Computed values

compound, symmetry, functional, minimum optical phonon frequency ω_min at the Γ point (imaginary modes negative) [cm⁻¹], directionally averaged linear coefficient of thermal expansion (CTE) at 300 K [×10⁻⁶ K⁻¹], mean Gruneisen parameter ⟨γ⟩ (300 K), isobaric heat capacity at 300 K [J/(mol K)], entropy at 298.15 K [J/(mol K)]
Heusler YCu2In, Fm-3m, PET-OMAD-S (machine-learned potential), 107.7, 17.36, 2.051, 99.64, 160.96
In2GaAlSb4, P-4m2, PET-OMAD-S (machine-learned potential), 41.14, 0.903, 0.097, 190.32, 322.56